Calculated properties

Compound; Space group; Case; Theory; Remark; Result
Y4PtAu3; Pmm2; -; r2SCAN meta-GGA; -; ρλ along the worst axis 25.2 ×10⁻¹⁶ Ω m²
AgCu2SbTe4(1 1 2) slab; I-42m; outermost layer 2 Te, subsurface 2 Te and AgCu2Sb and, on the other side, outermost layer AgCu2Sb, subsurface 2 Te; r2SCAN+rVV10; -; "average surface energy of the two slab faces 0.40 J/m2; average tensile surface stress (τ_11 + τ_22)/2 0.3 N/m"
In3AsP2; Cc; As vacancy; r2SCAN+rVV10 with HSE06 band edges; further charges may be stable; "charge-state transition level (+/-) referenced to the VBM 0.69 eV; charge-state transition level (+/-) under the CBM 0.38 eV"
HgCd3S4; R3m; -; HSE06 hybrid DFT; -; theoretical direct band gap 1.480 eV